Calculated properties

Within r2SCAN + spin-orbit coupling, holes in AuSrBaP [F-43m, cubic] (remark: The undoped crystal's own electrons and holes change the coefficient by 10 μV/K or more up to 10¹⁹ per cm³ at 900 K, and the second set's often at heavier doping and lower temperature too. Those values hang on the gap, and on giving electrons and holes the same relaxation time. r2SCAN usually makes a gap too narrow. HSE06 gives these bands a gap of 0.91 eV) is found to have a highest power factor over relaxation time (300 K) of 40 ×10¹⁰ W/(m K² s), a highest power factor over relaxation time (600 K) of 100 ×10¹⁰ W/(m K² s) and a highest power factor over relaxation time (900 K) of 150 ×10¹⁰ W/(m K² s).

Electrons in Cd₂BaLi₂Ge₂ [R-3m, rhombohedral] was studied in HSE06 + spin-orbit coupling, where its highest power factor over relaxation time (900 K) equals 5.5 ×10¹⁰ W/(m K² s).

Electrons in Ga₄HgAs₄S [R3m, rhombohedral] was studied in HSE06 + spin-orbit coupling, where its highest power factor over relaxation time (with a coefficient of at least 100 microvolt per K, 900 K) equals 5.0 ×10¹⁰ W/(m K² s).

Holes in Tl3TaS4 [I-43m] was studied in HSE06 + spin-orbit coupling, where its highest power factor over relaxation time (300 K) equals 27 ×10¹⁰ W/(m K² s), its highest power factor over relaxation time (600 K) equals 42 ×10¹⁰ W/(m K² s) and its highest power factor over relaxation time (900 K) equals 48 ×10¹⁰ W/(m K² s).

Within HSE06 + spin-orbit coupling, electrons in TeS [P1, triclinic] is found to have a highest power factor over relaxation time (with a coefficient of at least 100 microvolt per K, 300 K) of 3.2 ×10¹⁰ W/(m K² s).

Within HSE06 + spin-orbit coupling, holes in LiSi2B [P42/nmc] is found to have a highest power factor over relaxation time (300 K) of 15 ×10¹⁰ W/(m K² s), a highest power factor over relaxation time (600 K) of 38 ×10¹⁰ W/(m K² s) and a highest power factor over relaxation time (900 K) of 61 ×10¹⁰ W/(m K² s).

Within r2SCAN + spin-orbit coupling, holes in Tl₂SiS₃ [P-1, triclinic] is found to have a highest power factor over relaxation time (300 K) of 14 ×10¹⁰ W/(m K² s), a highest power factor over relaxation time (600 K) of 31 ×10¹⁰ W/(m K² s) and a highest power factor over relaxation time (900 K) of 44 ×10¹⁰ W/(m K² s).

Within HSE06 + spin-orbit coupling, holes in B₈O [Cm, monoclinic] is found to have a highest power factor over relaxation time (300 K) of 18 ×10¹⁰ W/(m K² s), a highest power factor over relaxation time (600 K) of 47 ×10¹⁰ W/(m K² s) and a highest power factor over relaxation time (900 K) of 76 ×10¹⁰ W/(m K² s).

Electrons in Ga₈As₇N [F-43m, cubic] was studied in HSE06 + spin-orbit coupling, where its highest power factor over relaxation time (300 K) equals 3.5 ×10¹⁰ W/(m K² s), its highest power factor over relaxation time (600 K) equals 5.5 ×10¹⁰ W/(m K² s) and its highest power factor over relaxation time (900 K) equals 8.0 ×10¹⁰ W/(m K² s).

Holes in BeMgTe₂ [P-4m2, tetragonal] was studied in HSE06 + spin-orbit coupling, where its highest power factor over relaxation time (with a coefficient of at least 100 microvolt per K, 300 K) equals 4.5 ×10¹⁰ W/(m K² s) and its highest power factor over relaxation time (with a coefficient of at least 100 microvolt per K, 600 K) equals 20 ×10¹⁰ W/(m K² s).

Holes in AlBiO₃ [R3m, rhombohedral] was studied in r2SCAN + spin-orbit coupling, where its highest power factor over relaxation time (300 K) equals 6.5 ×10¹⁰ W/(m K² s), its highest power factor over relaxation time (600 K) equals 36 ×10¹⁰ W/(m K² s) and its highest power factor over relaxation time (900 K) equals 72 ×10¹⁰ W/(m K² s).

Electrons in SrBa₂BN₃ [P4/mmm, tetragonal] was studied in HSE06 + spin-orbit coupling, where its highest power factor over relaxation time (300 K) equals 8.9 ×10¹⁰ W/(m K² s), its highest power factor over relaxation time (600 K) equals 28 ×10¹⁰ W/(m K² s) and its highest power factor over relaxation time (900 K) equals 55 ×10¹⁰ W/(m K² s).

Electrons in NaIO₃ [Pnma, orthorhombic] was studied in r2SCAN + spin-orbit coupling, where its highest power factor over relaxation time (300 K) equals 10 ×10¹⁰ W/(m K² s), its highest power factor over relaxation time (600 K) equals 25 ×10¹⁰ W/(m K² s) and its highest power factor over relaxation time (900 K) equals 35 ×10¹⁰ W/(m K² s).

Within r2SCAN + spin-orbit coupling, electrons in wurtzstannite SnZnCu₂S₄ (remark: The undoped crystal's own electrons and holes change the coefficient by 10 μV/K or more up to 10¹⁸ per cm³ at 600 K and up to 10¹⁹ at 900 K, and the second set's often at heavier doping and lower temperature too. Those values hang on the gap, and on giving electrons and holes the same relaxation time. r2SCAN usually makes a gap too narrow. HSE06 gives these bands a gap of 1.22 eV) is found to have a highest power factor over relaxation time (300 K) of 1.3 ×10¹⁰ W/(m K² s), a highest power factor over relaxation time (600 K) of 8.0 ×10¹⁰ W/(m K² s) and a highest power factor over relaxation time (900 K) of 17 ×10¹⁰ W/(m K² s).

Holes in Cu2HgSnTe4 [I-42m] was studied in HSE06 + spin-orbit coupling, where its highest power factor over relaxation time (with a coefficient of at least 100 microvolt per K, 300 K) equals 4.8 ×10¹⁰ W/(m K² s), its highest power factor over relaxation time (with a coefficient of at least 100 microvolt per K, 600 K) equals 14 ×10¹⁰ W/(m K² s) and its highest power factor over relaxation time (with a coefficient of at least 100 microvolt per K, 900 K) equals 30 ×10¹⁰ W/(m K² s).

Electrons in AlInCu₂Se₄ [I-4, tetragonal] was studied in HSE06 + spin-orbit coupling, where its highest power factor over relaxation time (300 K) equals 1.5 ×10¹⁰ W/(m K² s), its highest power factor over relaxation time (600 K) equals 4.0 ×10¹⁰ W/(m K² s) and its highest power factor over relaxation time (900 K) equals 7.1 ×10¹⁰ W/(m K² s).